Calculated properties

Ag₃Ge₅P₆ (#217), temperature: 300 by Boltzmann equation in r²SCAN+rVV10 → mean relative phonon linewidth at room temperature (BTE, r2SCAN) 5.31 %
garnet Li₃La₃Te₂O₁₂, temperature: 300 by Boltzmann equation in r²SCAN → mean relative phonon linewidth at room temperature (BTE, r2SCAN) 1.69 %, fractional contribution of intermode tunnelling to κph at room temperature from the phonon Boltzmann equation in r2SCAN 12.81 %